Pd₅SnGa in P4/mmm, no. 123
functional: DFT (r2SCAN)
unit cell volume (Z = 1): 113.5 Å³

beta-gallia
functional: r²SCAN+D3
unit cell volume: 208.4 Å³
number of formula units Z: 4
volume per atom: 10.42 Å³

La2TaRh3As4 in P-4m2
functional: DFT (r2SCAN)
unit cell volume (10 atoms): 192.7 Å³

ScTiN₂ in I4₁/amd, no. 141
functional: DFT (r2SCAN)
unit cell volume: 165.1 Å³
number of formula units Z: 4

MoRu in Pmma, no. 51
functional: HSE12s
unit cell volume (Z = 2): 56.79 Å³

GeSi4 in Imma
functional: PET-MAD-S 1.6 (machine-learned potential)
unit cell volume: 412.8 Å³
number of atoms in the cell: 20

hafnium disulphide in Pbcn, no. 60
functional: PET-OMAD-S (machine-learned potential)
unit cell volume (Z = 4): 255.3 Å³

aluminum triiodide in Pnma, no. 62
functional: r²SCAN+rVV10
unit cell volume: 654.9 Å³
number of atoms in the cell: 16
volume per atom: 40.93 Å³

Ti₄Rh₄AsP₃ in P4̄3m, no. 215
functional: revTPSS
unit cell volume: 189.3 Å³
number of formula units Z: 1

YLu₃Si₄ in Cm, no. 8
functional: PET-MAD-S 1.6 (machine-learned potential)
unit cell volume (Z = 2): 323.1 Å³

CdIrRhAl in F-43m
functional: PET-OMat-S (machine-learned potential)
unit cell volume (16 atoms): 245.5 Å³

BaAg₂CuTe₃ in Pm, no. 6
functional: DFT (r2SCAN)
unit cell volume (14 atoms): 390.5 Å³